Calculated properties

At the r²SCAN+rVV10 level, pyrochlore lutetium digermanate (Fd-3m, #227) shows a unit-cell volume (Z = 8) of 939.0 Å³.

At the DFT (r2SCAN) level, Mg6BeSe3Te4 (R3m) shows a unit-cell volume (hexagonal axes, Z = 3) of 1213 Å³.

At the SevenNet-l3i5 (machine-learned potential) level, Ca<sub>2</sub>Pd<sub>3</sub>As (R-3m, #166) shows a unit-cell volume (hexagonal axes) of 347.0 Å³ and a number of formula units Z of 3.

At the SevenNet-l3i5 (machine-learned potential) level, HfZrN2 (P-1) shows a unit-cell volume of 95.62 Å³ and a number of atoms in the cell of 8.